compound; space group; method; remark; highest mode slope [cm-1/GPa]; highest mode Gruneisen parameter; least Gruneisen parameter of modes from 50 cm-1; bulk modulus [GPa]
In3Sc9N2; #164; r2SCAN; -; 8.5; 1.70; 0.88; 91
orthorhombic dimanganese boride; #70; r2SCAN; In frozen waves, with the same functional and other k-points, the mode nearest to the one at 73 cm⁻¹ lies at 84, so that frequency is doubtful; 4.0; 1.38; 0.68; 222
NiAs-type rhodium monotelluride; -; r2SCAN; -; 3.9; 2.64; 1.8; 134
Ca2HfO4; Pbca; r2SCAN; -; 5.7; 1.03; -0.4; 136